## Na5AmTaP4 (Cc)
r²SCAN results
net magnetization: 0.30 T

## CoCuSb (P4/nmm)
r²SCAN results
net magnetization: 0.35 T
electron spin polarisation at εF: 1 %